{"compound": "LiCrVO₄", "space_group": "Imma", "method": "the RPA on the spins' coupling (on r2SCAN+U's orbitals)", "E_AFM − EFM (RPA) [meV per magnetic atom]": -16}